DFT results

r2SCAN+rVV10 gives tetragonal MgBeTe2 in I-42d a Debye velocity vD of 2.53 km s⁻¹, a maximum speed of sound in any direction of 4.51 km s⁻¹, a minimum acoustic velocity v_min over all propagation directions of 1.80 km s⁻¹, an acoustic impedance Z (polycrystal) of 18.6 MRayl and a Cahill–Watson–Pohl κL,min at T = 300 K of 0.51 W m-1 K-1.